crystal; symmetry; case; method; result
fcc Fe23B6; -; -; PBEsol+DMFT at 600 K with a fixed double counting, paramagnetic; "DMFT gap in the paramagnetic phase 0.0 eV; largest DMFT instantaneous on-site magnetic moment (z component) 2.58 Bohr magnetons; largest dynamically screened local magnetic moment along a single axis in the paramagnetic phase (DMFT) 2.17 Bohr magnetons"
Cr2Mn intermetallic; P-3m1; double counting: fixed, kelvin: 600; PBEsol+DMFT at 600 K with a fixed double counting, paramagnetic; "DMFT gap in the paramagnetic phase 0.0 eV; largest dynamically screened local magnetic moment along a single axis in the paramagnetic phase (DMFT) 2.30 Bohr magnetons; largest DMFT instantaneous on-site magnetic moment (z component) 2.94 Bohr magnetons"